At the DFT (PBEsol) level, CsGeI$_6$Sb (No. 149) (at a pressure of 1 GPa) shows a volume of 43.1 Å³/atom.

At the HSE06 hybrid DFT level, Sr3BiN (Pm-3m) shows a net moment of 0.00 μB/atom.

At the r2SCAN meta-GGA level, CeRhPb (P-62m) shows a volume of 23.1 Å³/atom.

According to r²SCAN+U, the magnesium nickel cobalt oxide Mg$_{14}$NiCoO$_{16}$ (No. 47) has an energy above hull of 0.0 meV/atom and a density of 3.98 g/cm³.

At the r2SCAN meta-GGA level, the rubidium cadmium oxide Rb$_2$Cd$_3$O$_4$ (No. 15) shows a field gradient Vzz (Rb) of -5.20 ×10²¹ V/m², a field gradient's asymmetry (Rb) of 0.87, a quadrupole coupling size (Rb) of 16.8 MHz and a highest NQR line (Rb) of 9.40 MHz.

At the r²SCAN with HSE06 band edges level, a calcium-on-bismuth antisite in calcium bismuth hafnium oxide CaBi$_2$HfO$_6$ (No. 146) (lattice site 3a (0 0 0.22), growth environment most favourable for its incorporation) shows a formation energy with Fermi level at valence band top (charge -1) of 1.71 eV.

According to r2SCAN meta-GGA, the barium gallium oxide Ba$_3$Ga$_2$O$_6$ (No. 139) has a bulk modulus of 107 GPa.

At the r2SCAN meta-GGA level, intermetallic SrAg$_4$Zn$_2$ (No. 139) shows an energy of formation of -0.15 eV/atom.

At the HSE06 hybrid DFT level, BiCrO$_8$P$_2$ (No. 164) shows a calculated band gap of 4.84 eV.

At the r2SCAN meta-GGA level, Fe5Si (C2/m) shows a states at the Fermi level per eV per atom of its element (Fe 3d) of 0.43 and a states at the Fermi level per eV per atom of its element (Si 3p) of 0.21.

At the HSE06 + SOC level, positive charge carriers (holes) in GeHg$_2$O$_4$ (No. 70) shows a Seebeck coefficient at 900 K (doping 1e+18 per cm³) of 856 μV/K, a Seebeck coefficient at 900 K (doping 1e+19 per cm³) of 658 μV/K, a Seebeck coefficient at 900 K (doping 1e+20 per cm³) of 459 μV/K and a Seebeck coefficient at 900 K (doping 1e+21 per cm³) of 261 μV/K.

At the r²SCAN shifted to the HSE06 gap level, Cu$_3$O$_8$Pb$_2$Sr$_2$Y (No. 53) shows a calculated onset above band gap of 0.04 eV, an onset of direct absorption at 10 per μm of 2.98 eV, a direct absorption at 589 nm of 0.00 per μm and an efficiency of an ideal solar cell 0.5 μm thick by direct absorption of 12.3 %.